Computed values

[r²SCAN with HSE06 band edges] Ge(SeO3)2 in P21/c, Ge vacancy: charge-state transition level (+1/0) referenced to the VBM = 1.39 eV, charge-state transition level (+1/0) under the CBM = 4.44 eV, charge-state transition level (0/-2) referenced to the VBM = 2.47 eV, charge-state transition level (0/-2) under the CBM = 3.36 eV, charge-state transition level (-3/-4) referenced to the VBM = 3.81 eV, charge-state transition level (-3/-4) under the CBM = 2.02 eV
[HSE] 3C-silicon carbide, native C interstitial: charge-state transition level (+2/+1) referenced to the VBM = 1.05 eV, charge-state transition level (+2/+1) under the CBM = 1.18 eV
[HSE] Cd3Te2Se in Cc, substitutional vanadium impurity at the Cd site, site 4a at 0 0.08 0: charge-state transition level (+1/0) referenced to the VBM = 0.71 eV, charge-state transition level (+1/0) under the CBM = 0.75 eV
[r²SCAN with HSE06 band edges] ScAl3C3 in P63/mmc, substitutional Co impurity at the Sc site (remark: further charges may be stable): charge-state transition level (-1/-2) referenced to the VBM = 0.33 eV, charge-state transition level (-1/-2) under the CBM = 0.41 eV
[HSE] Ruddlesden–Popper Sr3Ti2O7, substitutional Al impurity at the Ti site: charge-state transition level (+1/-1) referenced to the VBM = 0.75 eV, charge-state transition level (+1/-1) under the CBM = 2.71 eV
[HSE] BaLaAuSeS2 in Cmcm, substitutional N impurity at the S site: charge-state transition level (+1/-1) referenced to the VBM = 0.85 eV, charge-state transition level (+1/-1) under the CBM = 1.58 eV
[PBE0] baddeleyite (zirconia), defect pair of a substitutional Ca impurity at the Zr site and a substitutional Ga impurity at the Zr site (remark: the host may rearrange around Ca_Zr–Ga_Zr(0); the host may rearrange around Ca_Zr–Ga_Zr(-1); a level of Ca_Zr–Ga_Zr may be missing): charge-state transition level (0/-1) referenced to the VBM = 1.12 eV
[r²SCAN with HSE06 band edges] AgCuHgSiSe4 in I-4, F on Se's site (remark: further charges may be stable): charge-state transition level (+1/-1) referenced to the VBM = 0.80 eV, charge-state transition level (+1/-1) under the CBM = 0.05 eV
[r²SCAN with HSE06 band edges] chalcopyrite CuBS2, Cu vacancy: charge-state transition level (0/-1) referenced to the VBM = 0.13 eV, charge-state transition level (0/-1) under the CBM = 2.64 eV
[HSE] Y3AlO6 in Cmc21, Cl on O's site, site 4a at 0 0.45 0.71 (remark: further charges may be stable): charge-state transition level (+1/-1) referenced to the VBM = 5.16 eV, charge-state transition level (+1/-1) under the CBM = 0.92 eV
[r²SCAN with HSE06 band edges] CaV2O6 in C2/m, Si on V's site (remark: further charges may be stable): charge-state transition level (0/-1) referenced to the VBM = 2.19 eV, charge-state transition level (0/-1) under the CBM = 2.32 eV
[HSE] Ba3Si2As4 in C2/c, interstitial H: charge-state transition level (+1/-1) referenced to the VBM = 0.86 eV, charge-state transition level (+1/-1) under the CBM = 0.46 eV
[DD-RSH-CAM] In(SeO3)(OH) in P-1, substitutional F impurity at the O site, site 2i at 0.35 0.88 0.31 (remark: further charges may be stable): charge-state transition level (+1/-1) referenced to the VBM = 4.66 eV, charge-state transition level (+1/-1) under the CBM = 2.22 eV
[r²SCAN with HSE06 band edges] SrMg2N2 in P-3m1, substitutional Li impurity at the Mg site (remark: further charges may be stable): charge-state transition level (0/-1) referenced to the VBM = 0.49 eV, charge-state transition level (0/-1) under the CBM = 2.42 eV
[r²SCAN with HSE06 band edges] SrTaF7 in P21/m, Ta on Sr's site (remark: further charges may be stable): charge-state transition level (+3/+2) referenced to the VBM = 5.24 eV, charge-state transition level (+3/+2) under the CBM = 2.61 eV, charge-state transition level (+2/+1) referenced to the VBM = 6.21 eV
[HSE] cubic scandium oxide in Ia-3, substitutional Mg impurity at the Sc site: charge-state transition level (0/-1) referenced to the VBM = 0.71 eV, charge-state transition level (0/-1) under the CBM = 4.99 eV
[r²SCAN+rVV10 with HSE06 band edges] ordered Mg0.25Cd0.75S in P-43m, native Cd interstitial (remark: further charges may be stable): charge-state transition level (+2/0) referenced to the VBM = 2.36 eV, charge-state transition level (+2/0) under the CBM = 0.34 eV
[r²SCAN with HSE06 band edges] Ca3MgO4 in Cmmm, substitutional Li impurity at the Ca site, site 2a at 0 0 0: charge-state transition level (0/-1) referenced to the VBM = 0.78 eV, charge-state transition level (0/-1) under the CBM = 4.84 eV
[r²SCAN with HSE06 band edges] ordered Sn0.5Ge0.5O2 in I41md, Ge antisite on the Sn site: charge-state transition level (+1/0) referenced to the VBM = 0.38 eV, charge-state transition level (+1/0) under the CBM = 2.68 eV
[r²SCAN with HSE06 band edges] Cu2MgSiTeSe3 in Cm, Se vacancy, site 2a at 0.89 0 0.74 (remark: further charges may be stable): charge-state transition level (+2/0) referenced to the VBM = 0.31 eV, charge-state transition level (+2/0) under the CBM = 1.46 eV
[HSE] wurtzite AlN in P63mc, S on N's site next to S on N's site (remark: at or just beyond a band edge in HSE06): charge-state transition level (-1/-2) referenced to the VBM = 5.94 eV, charge-state transition level (-1/-2) under the CBM = -0.34 eV
[r²SCAN+rVV10 with HSE06 band edges] K3AlAs2 in P-1, native K interstitial: charge-state transition level (+1/0) referenced to the VBM = 1.09 eV, charge-state transition level (+1/0) under the CBM = 0.07 eV
[HSE] Ba3Al(BO3)3 in R-3, Si on B's site: charge-state transition level (+1/-1) referenced to the VBM = 4.85 eV, charge-state transition level (+1/-1) under the CBM = 1.49 eV
[HSE] CaAgScS3 in P21/m, Ag vacancy (remark: further charges may be stable): charge-state transition level (0/-1) referenced to the VBM = 0.02 eV, charge-state transition level (0/-1) under the CBM = 1.54 eV
[HSE] Mg2Pt3O8 in C2/m, substitutional F impurity at the O site, site 4i at 0.4 0 0.63 (remark: further charges may be stable): charge-state transition level (+1/0) referenced to the VBM = 1.43 eV, charge-state transition level (+1/0) under the CBM = 1.61 eV, charge-state transition level (0/-1) referenced to the VBM = 2.36 eV
[HSE] barium orthogermanate in P21/c, substitutional Sb impurity at the Ge site: charge-state transition level (+1/-1) referenced to the VBM = 3.49 eV, charge-state transition level (+1/-1) under the CBM = 2.34 eV, charge-state transition level (-1/-2) referenced to the VBM = 5.24 eV, charge-state transition level (-1/-2) under the CBM = 0.59 eV, charge-state transition level (-2/-3) referenced to the VBM = 5.46 eV, charge-state transition level (-2/-3) under the CBM = 0.36 eV
[r²SCAN+rVV10 with HSE06 band edges] Sr2GaAlSe5 in Cmc21, interstitial H (remark: further charges may be stable): charge-state transition level (+1/-1) referenced to the VBM = 1.44 eV, charge-state transition level (+1/-1) under the CBM = 0.83 eV
[DD-RSH-CAM] Pb2Ti3O8 in C2/m, substitutional Tl impurity at the Pb site: charge-state transition level (+1/-1) referenced to the VBM = 1.26 eV, charge-state transition level (+1/-1) under the CBM = 2.41 eV
[DD-RSH-CAM] CdIn4As4S in R3m, substitutional Sn impurity at the In site, site 3a at 0 0 0.6: charge-state transition level (+1/0) referenced to the VBM = 0.56 eV, charge-state transition level (+1/0) under the CBM = 0.00 eV
[HSE] ordered In0.25Al0.75Sb in P-43m, substitutional Sn impurity at the In site: charge-state transition level (+1/0) referenced to the VBM = 1.45 eV, charge-state transition level (+1/0) under the CBM = 0.06 eV
[HSE] monocalcium aluminate-II, O vacancy, site 4e at 0.49 0.66 0.56 (remark: further charges may be stable): charge-state transition level (+2/0) referenced to the VBM = 3.79 eV, charge-state transition level (+2/0) under the CBM = 2.47 eV
[r²SCAN with HSE06 band edges] SrZnPF in P4/nmm, substitutional Pr impurity at the Sr site (remark: further charges may be stable; 4f levels left out): charge-state transition level (+1/0) referenced to the VBM = 1.70 eV, charge-state transition level (+1/0) under the CBM = 0.02 eV